Computed values

| Crystal | Symmetry | Case | Functional | Remark | Computed bandgap energy [eV] |
|---|---|---|---|---|---|
| Ba3Co2O9 | R-3c, No. 167 | - | HSE | - | 1.83 |
| Sc4Ni2PdAg | R-3m, No. 166 | - | r²SCAN | - | 0.00 |
| SbNTe | P2_1/c, No. 14 | +3% (001) biaxial strain, out-of-plane dimension fixed | DFT-LDA | - | 0.81 |
| Mg4RhCu | P4/mmm, No. 123 | - | r2SCAN+SOC | - | 0.00 |
| IrPtSi(110) surface | F-43m, No. 216 | 11.9 Å thick film | vdW-DF | - | 0.00 |
| Y4PtIn3 | - | (110) film, thickness t ≈ 10 Å (ordered-cell indices), Lu substitution at the outermost Y sites | HISS | - | 0.00 |
| Mg3ZnO4 | Pmmm, No. 47 | at 16 GPa | GGA-PBEsol | - | 3.42 |
| Na2Ag2CaCl6 | C2/m | - | HSE | - | 4.59 |
| Nb3Al2Mo4 | P-3m1, No. 164 | - | HSE | - | 0.00 |
| Ca2BiVO6 | Cmc2_1, No. 36 | - | HSEsol | - | 4.24 |
| Y2BiSbO8 | Cmmm, No. 65 | - | HSE | - | 1.86 |
| TaRu2In | Fm-3m, No. 225 | - | HSE12s | doubtful | 0.50 |
| Cs2RbRuCl6 | Fm-3m | - | r2SCAN+rVV10 | - | 0.56 |
| Zn2SSe | P-4m2, No. 115 | +2.4% equibiaxial strain in (001) | HSE | - | 2.69 |
| C13H20Cl2N2Ru | Cc, No. 9 | - | r2SCAN+rVV10 | - | 2.65 |
| La6SbP4 | Cmcm | - | r2SCAN+rVV10 | - | 0.00 |
| ScTaO4 | P2/c, No. 13 | keeping the ScBiO4 lattice | TPSS | - | 3.81 |
| MoCo3 | Pm-3m, No. 221 | - | HSE | doubtful | 0.00 |
| MgZrN2 | R-3m, No. 166 | - | HSE | - | 2.04 |
| Y3Sc3AsSe5 | Cm, No. 8 | keeping the Y3Sc3AsS5 lattice | r²SCAN | - | 0.00 |
| Tl2MgCrF6 | I4/mmm, No. 139 | - | HSE | - | 2.54 |
| LaBiSc2O6 | R3, No. 146 | keeping the LaBiAl2O6 lattice | HSE | - | 3.70 |
| Cs2GaInI6 | P4/mmm, No. 123 | keeping the Cs2LuInI6 lattice | HSE | - | 0.00 |
| Cu2PtSiSe4 | I-42m, No. 121 | - | HSE | - | 0.00 |